Computed values

Co3Ni [P63/mmc] by DFT-r2SCAN -> theoretical density 9.24 g/cm^3, cohesive energy 4.70 eV atom⁻¹, N(E_F) 0.50 per eV per atom
Sc3SnO [P4/mbm] by DFT-r2SCAN -> theoretical density 5.07 g/cm^3, energy above the lowest-energy combination of other phases 61 meV/atom, cohesive energy 5.27 eV atom⁻¹, N(E_F) 0.60 per eV per atom
amorphous Co76Hf10Ni14 by DFT-r2SCAN (remark: a learned potential made the glass) -> density (d) 9.923 g/cm^3, average coordination number 12.4, mean nearest-neighbour bond distance 2.555 Å, formation energy per atom 0.00738 eV atom⁻¹
GaSi5 [Pmma] by DFT-r2SCAN -> theoretical density 2.93 g/cm^3, energy above the lowest-energy combination of other phases 41 meV/atom, cohesive energy 4.32 eV atom⁻¹, N(E_F) 0.08 per eV per atom
TiV47Ga15BC16 [P1] by DFT-r2SCAN -> theoretical density 6.43 g/cm^3, N(E_F) 0.55 per eV per atom
Mn2MoS4Se2 [P3m1] by rev-vdW-DF2 -> theoretical density 5.052 g/cm^3, mean nearest-neighbor separation 2.368 Å, a-axis lattice constant 3.164 Å, lattice parameter c 18.66 Å, ⟨d_NN⟩ (Mn site, 6-fold coordination) 2.295 Å
La6Fe13Sn [I4/mcm] by DFT-r2SCAN -> theoretical density 6.88 g/cm^3
YAuZn4 [P-6m2] by DFT-r2SCAN -> theoretical density 8.77 g/cm^3, energy above the lowest-energy combination of other phases 17 meV/atom, cohesive energy 2.67 eV atom⁻¹, N(E_F) 0.33 per eV per atom
LaScNb2Si2 [Ima2] by DFT-r2SCAN -> theoretical density 5.584 g/cm^3, mean nearest-neighbor separation 2.774 Å, a-axis lattice constant 8.072 Å, lattice parameter b 7.808 Å, lattice parameter c 16.07 Å, ⟨d_NN⟩ (La site, 15-fold coordination) 3.474 Å
amorphous Cr19Fe61Ta20 by DFT-r2SCAN (remark: a learned potential made the glass) -> density (d) 10.002 g/cm^3, average coordination number 12.705, mean nearest-neighbour bond distance 2.690 Å, formation energy per atom 0.220 eV atom⁻¹
SmBr2F [R3m] by rev-vdW-DF2 -> theoretical density 5.47 g/cm^3, energy above the lowest-energy combination of other phases -11 meV/atom
Tc5Si3 [I4/mcm] by DFT-PBEsol -> theoretical density 9.05 g/cm^3, energy above the lowest-energy combination of other phases 50 meV/atom, N(E_F) 0.87 per eV per atom [experimental value: Tc5Si3 (phase not stated): density 8.968 g/cm³ (X-ray)]
amorphous Co27Zr73 by DFT-r2SCAN (remark: a learned potential made the glass) -> mass per unit volume 7.02 g/cm^3
amorphous SiO2-MgO (31 mol% MgO, balance SiO2) by r²SCAN+rVV10 (remark: a learned potential made the glass) -> mass per unit volume 2.52 g/cm^3
NiRh2Te4 [C2/m] by DFT-r2SCAN -> theoretical density 8.48 g/cm^3, energy above the lowest-energy combination of other phases 55 meV/atom, cohesive energy 3.88 eV atom⁻¹, N(E_F) 0.31 per eV per atom
CaAu5Zn [I-4m2] by DFT-r2SCAN (remark: elastically unstable) -> theoretical density 13.7 g/cm^3
Na2CrF4 [P21/c] by r²SCAN+U -> theoretical density 3.26 g/cm^3, energy above the lowest-energy combination of other phases 68 meV/atom
Co10SnB3 [Fm-3m] by DFT-r2SCAN -> theoretical density 8.59 g/cm^3
Co3CuSb12 [R-3] by DFT-r2SCAN -> theoretical density 7.37 g/cm^3, energy above the lowest-energy combination of other phases 45 meV/atom, cohesive energy 3.08 eV atom⁻¹, N(E_F) 0.28 per eV per atom
SnGeO3 [P21/c] by r²SCAN+rVV10 (remark: elastically unstable) -> theoretical density 4.53 g/cm^3
amorphous Si0.86Ta0.14O2.07 by a learned potential -> mass per unit volume 2.878 g/cm^3, atomic number density 64.494 atoms/nm³, mean cationic coordination number 4.148
β-CsCoO2 by r²SCAN+U (remark: elastically unstable) -> theoretical density 4.80 g/cm^3
AlGeTe3 [P-31m] by r²SCAN+rVV10 -> theoretical density 5.37 g/cm^3, energy above the lowest-energy combination of other phases -2 meV/atom, cohesive energy 3.36 eV atom⁻¹
Ga2ZrO3 [Pc] by DFT-r2SCAN -> theoretical density 5.61 g/cm^3, energy above the lowest-energy combination of other phases 40 meV/atom, cohesive energy 5.74 eV atom⁻¹, N(E_F) 0.05 per eV per atom